{"formula": "MgRuGa", "sg": "I4mm", "xc": "HISS", "cell volume (6 atoms) [Å³]": 90.92, "volume per atom [Å³]": 15.15}
{"formula": "delta-GaSe", "sg": "P63mc", "xc": "PET-OMAD-S+D3(BJ) (machine-learned potential)", "cell volume [Å³]": 366.3, "number of atoms in the cell": 16}
{"formula": "Y2Sc6O", "sg": "Fm-3m", "xc": "SevenNet-0 (machine-learned potential)", "cell volume (Z = 4) [Å³]": 859.2}
{"formula": "InGeTe2", "sg": "Imma", "xc": "DFT-r2SCAN", "cell volume [Å³]": 909.8, "number of atoms in the cell": 32}
{"formula": "In4Al2PSb5", "sg": "P3m1", "xc": "mBEEF", "cell volume [Å³]": 377.7, "number of formula units Z": 1, "volume per atom [Å³]": 31.47}
{"formula": "Sc3Cu2", "sg": "P4/mbm", "xc": "DFT-r2SCAN", "cell volume (Z = 2) [Å³]": 189.4, "volume per atom [Å³]": 18.94}
{"formula": "FeAuAs4", "sg": "P2/m", "xc": "DFT-PBEsol", "cell volume (Z = 1) [Å³]": 105.2}
{"formula": "AuScCl4", "sg": "C2/m", "xc": "PET-MAD-S 1.6+D3(BJ) (machine-learned potential)", "cell volume (12 atoms) [Å³]": 298.9}
{"formula": "MgNi2Bi4", "sg": "Cmcm", "xc": "r2SCAN+rVV10", "cell volume [Å³]": 670.3, "number of formula units Z": 4, "volume per atom [Å³]": 23.94}
{"formula": "HfZrTiSe6", "sg": "P3m1", "xc": "DFT-PBEsol", "cell volume [Å³]": 183.9, "number of atoms in the cell": 9}
{"formula": "Cu7Al", "sg": "Fm-3m", "xc": "PET-OMat-S (machine-learned potential)", "cell volume [Å³]": 387.6, "number of atoms in the cell": 32, "volume per atom [Å³]": 12.11}
{"formula": "disilicon dinitride oxide", "sg": "Cmc2_1", "xc": "PET-OMAD-S (machine-learned potential)", "cell volume [Å³]": 239.9, "number of atoms in the cell": 20, "volume per atom [Å³]": 11.99}
{"formula": "Zn2Sn2Bi3As", "sg": "C2", "xc": "HSEsol+SOC", "cell volume (16 atoms) [Å³]": 500.8, "volume per atom [Å³]": 31.30}
{"formula": "Sc7Pt2Te2", "sg": "Imm2", "xc": "DFT-r2SCAN", "cell volume [Å³]": 494.3, "number of atoms in the cell": 22}
{"formula": "Ag2TeI6", "sg": "P-31m", "xc": "rVV10", "cell volume [Å³]": 327.7, "number of formula units Z": 1, "volume per atom [Å³]": 36.41}
{"formula": "ZrPtGe2", "sg": "P4/nmm", "xc": "SCAN+rVV10", "cell volume (8 atoms) [Å³]": 134.4, "volume per atom [Å³]": 16.80}